Simulation summary

compound & space group & functional & result \\
\hline
monoclinic Mn2ScSe3 & C2/m & DFT-r2SCAN & electrons per atom (filled shells, Mn 3d) 5.4; band centre from the Fermi level (filled shells, Mn 3d) -3.98 eV; electrons per atom (filled shells, Sc 3d) 1.9; band centre from the Fermi level (filled shells, Sc 3d) -3.43 eV; electrons per atom (filled shells, Se 4p) 4.9; band centre from the Fermi level (filled shells, Se 4p) -4.66 eV \\
monoclinic NaGe(CO3)(PO4) & P21/m & DFT-r2SCAN & electrons per atom (filled shells, P 3p) 1.1; band centre from the valence band top (filled shells, P 3p) -5.57 eV; electrons per atom (filled shells, O 2p) 4.9; band centre from the valence band top (filled shells, O 2p) -2.90 eV \\
orthorhombic TlCuZrSe3 & Cmcm & DFT-r2SCAN & electrons per atom (filled shells, Se 4p) 4.6; band centre from the valence band top (filled shells, Se 4p) -3.19 eV \\
orthorhombic BaNi(SeO3)2 & Pnma & r2SCAN+U & electrons per atom (filled shells, O 2p) 5.0; band centre from the valence band top (filled shells, O 2p) -2.79 eV \\